Computed values

1. Sr2PtAgN (space group P4/mmm, #123): PET-OMAD-S (machine-learned potential) unit cell volume 109.7 Å³, number of atoms in the cell 5, volume per atom 21.94 Å³
2. Re6CdGeC2 (space group P4/mmm, #123): PET-OMat-S (machine-learned potential) unit cell volume (Z = 1) 139.9 Å³
3. Mg4Pt2AgPd5 (space group C2/m, #12): PBEsol unit cell volume 369.5 Å³, number of formula units Z 2, volume per atom 15.40 Å³
4. La3NiAl3Ge2 (space group P-62m, #189): PET-OMat-S (machine-learned potential) unit cell volume 200.4 Å³, number of atoms in the cell 9